- orthorhombic CaMg2Sn3 (Cmmm, #65): DFT-r2SCAN stiffness coefficient c11 62.1 GPa, stiffness coefficient c12 39.5 GPa, stiffness coefficient c13 34.3 GPa, stiffness coefficient c22 65.7 GPa, stiffness coefficient c23 33.1 GPa, stiffness coefficient c33 86.1 GPa